{"formula": "P4O10 (R3c, hexagonal axes, 84 atoms per cell)", "source": "experimental", "unit-cell volume [Å³]": 1224}